Calculated properties

formula; space group; system; theory; remark; binding energy (BE) of one additional N atom [eV]; relaxation volume of one N interstitial [Å³]
Ba4HfO6; R-3c, rhombohedral; interstitial nitrogen atom; r2SCAN; with one O atom pushed out of its site; -2.90; 12.1